Simulation summary

According to DFT (r2SCAN), Ni5InAs in P4/mmm, no. 123 has a formation enthalpy of -0.17 eV atom⁻¹.
At the DFT (r2SCAN) level, Ac2AgPuO8 in P-1, no. 2 shows an average Bader volume per Ag atom of 17.0 Å^3, an average Bader volume per Ac atom of 22.0 Å^3, an average Bader volume per Pu atom of 13.5 Å^3 and an average Bader volume per O atom of 14.4 Å^3.
According to DFT (r2SCAN), Co2AgAl in P3m1, no. 156 (uniaxially strained by -1% along [1-100]) has a density of states within about 0.2 eV of the Fermi energy of 0.441 states/eV per atom, a Fermi-surface average of vF of 4.247 10⁵ m/s, a spin polarization around the Fermi energy of -36.42 %, a maximum site-projected spin moment of 2.077 Bohr magnetons, an energy difference ΔE with respect to the unstrained lattice of 0.580 meV per atom and an axial stress under uniaxial loading (tensile positive) of -1.540 GPa.
According to DFT (r2SCAN), V6CO2 in P-31m, no. 162 has a ρ of 6.083 g/cm3, a mean nearest-neighbour (NN) spacing of 1.977 Å, a lattice parameter along the a axis of 4.888 Å, a length of lattice vector c of 4.613 Å and a mean distance d_avg of the 3 nearest atoms from the V site of 2.000 Å.
At the r2SCAN with spin–orbit coupling level, La3CI5 in P-1, no. 2 shows a SOC-induced valence-band spin splitting of 0.00 meV, a valence-band spin-splitting strength αv of 0.00 eV Å, a conduction-band spin splitting of 0.00 meV and a spin-splitting coefficient α for conduction electrons of 0.00 eV Å.
According to r2SCAN shifted to the HSE06 gap, CaZnAs in C2/m has a refractive index at 589 nm at 6° to the c axis of 3.95, a n(589 nm) nearly ⊥ bc of 4.38 and an index of refraction for b-polarized light (589 nm) of 4.67.
According to DFT (r2SCAN), YAl in Cmcm, no. 63 has an orbital-resolved DOS at EF for Y 4d (eV⁻¹ per Y atom) of 0.89 and an orbital-resolved DOS at EF for Al 3p (eV⁻¹ per Al atom) of 0.34.
At the DFT-PBEsol level, Ca3Hf2S7 in I4/mmm, no. 139 shows a formation enthalpy of -1.66 eV atom⁻¹.
According to EAM (force field), Pd4Ag5 in C2/m (-1.5% biaxial strain in the (001) plane) has an energy difference ΔE with respect to the unstrained lattice of 3.444 meV per atom and a mean in-plane stress σ∥ (positive = tensile) of -2.390 GPa.
At the hybrid DFT (HSE06) level, Zr4PtIn3 in P4/mmm, no. 123 shows an elastic modulus C33 of 164.8 GPa, an elastic modulus C44 of 69.40 GPa, a Voigt-Reuss-Hill Poisson ratio ν_VRH of 0.306, a vL (polycrystal) of 4.452 km s⁻¹, a S-wave velocity of the polycrystalline material of 2.354 km s⁻¹ and an elastic-constant Debye temperature TD of 284.4 K.
According to revTPSS, PbHgSe2 in P4/mmm, no. 123 (remark: doubtful: it includes the strain energy of another functional's geometry) has a formation enthalpy of -0.09 eV atom⁻¹.
At the DFT (r2SCAN) level, CoZr6N4 in Cmcm, no. 63 shows an occupation n_3d per Co atom of 7.8, a band center ε_3d − EF of occupied Co states of -2.12 eV, an occupation n_4d per Zr atom of 2.7, a band center ε_4d − EF of occupied Zr states of -3.09 eV, an occupation n_2p per N atom of 4.1 and a band center ε_2p − EF of occupied N states of -5.12 eV.
At the r2SCAN with HSE06 band edges level, a phosphorus substitutional on silicon (P_{Si}) in LiSi2N3 in Cmc21, no. 36 (remark: further charges may be stable) shows a (+/-) charge transition level above the VBM of 4.70 eV, a (+/-) charge transition level below the CBM of 1.81 eV, a (-/3-) charge transition level above the VBM of 5.58 eV and a (-/3-) charge transition level below the CBM of 0.93 eV.
At the HSE06 with spin–orbit coupling level, Bi3In3S8 in R-3m, no. 166 shows a Seebeck coefficient S (undoped, DOS scattering, 300 K) of 11 μV/K, a Seebeck coefficient S (undoped, DOS scattering, 600 K) of 24 μV/K and a Seebeck coefficient S (undoped, DOS scattering, 900 K) of 32 μV/K.
According to DFT (r2SCAN), ZrPd2Cu in I4/mmm, no. 139 has a B0 of 172 GPa.
According to DFT (r2SCAN), MgSc6C2O6 in Fm-3m, no. 225 has a shear modulus μ of 135 GPa and a Young's modulus E of 322 GPa.